| formula | space group | functional | result |
|---|---|---|---|
| CuAlS2 | P-4m2 | PET-OMAD-S (machine-learned potential) | unit cell volume (4 atoms) 72.08 Å³ |
| V₅Ga | P2/m | GGA-PBEsol | unit cell volume (6 atoms) 78.63 Å³; volume per atom 13.11 Å³ |
| wurtzite magnesium selenide | P6₃mc | r²SCAN | unit cell volume (Z = 2) 104.8 Å³ |
| Cs₄EuMg₃F₁₂ | R3̄m | PBE+U | unit cell volume (hexagonal axes, Z = 3) 1109 Å³ |
| Ca2MnBr6 | C2/m | r2SCAN+U+rVV10 | unit cell volume (18 atoms) 547.9 Å³; volume per atom 30.44 Å³ |
| LiVMoO6 | Ama2 | GGA-PBE | unit cell volume (36 atoms) 1331 Å³ |
| BiSbS₃ | Cm | PBE+D3(BJ) | unit cell volume 484.0 Å³; number of atoms in the cell 20 |
| TaPtAl | Imma | HSE | unit cell volume 185.4 Å³; number of atoms in the cell 12 |
| WMoTe4 | P-3m1 | optB86b-vdW | unit cell volume 304.3 Å³; number of formula units Z 2 |
| CaNb₄Pd₂ | P4/mmm | r²SCAN | unit cell volume (70 atoms) 1292 Å³; volume per atom 18.46 Å³ |
| ScZrIr₂ | P4/mmm | HSE | unit cell volume (Z = 1) 68.49 Å³ |
| K3TaO8 | I-42m | LDA | unit cell volume 329.9 Å³; number of atoms in the cell 24 |
| ZrCr2Al20 | Fd-3m | r²SCAN | unit cell volume (184 atoms) 2889 Å³ |
| Sr2BiBr | R-3m | HSE | unit cell volume (hexagonal axes, 12 atoms) 459.8 Å³ |
| RaSrHf₂O₆ | Cmcm | GGA-PBEsol | unit cell volume 569.2 Å³; number of atoms in the cell 40 |
| IrGaAl₂ | Cmcm | r2SCAN+rVV10 | unit cell volume (Z = 4) 241.6 Å³ |